{"compound": "GaTa₄Te₄Se₄", "space_group": "F4̄3m, #216", "method": "r2SCAN+rVV10", "density [g/cm³]": 8.31, "energy above competing phases [meV/atom]": -5, "cohesive energy [eV/atom]": 5.09, "states at Fermi level [per eV per atom]": 0.69}
{"compound": "GaIn₆N₂As₅", "space_group": "R3m, #160", "method": "r2SCAN+SOC", "calculated band gap [eV]": 0.00}